Crystal & Space group & Functional & Mean linear thermal expansion at 300 K by r2SCAN [10⁻⁶/K] & Mean linear thermal expansion from 300 to 1000 K by r2SCAN [10⁻⁶/K] & Mean Grüneisen parameter at 300 K by r2SCAN & Thermal pressure coefficient at 300 K by r2SCAN [MPa/K] \\
\hline
Be2 Ge1 O4 & Pnma, No. 62 & r2SCAN, quasi-harmonic to first order & 4.7 & 7.3 & 0.62 & 1.66 \\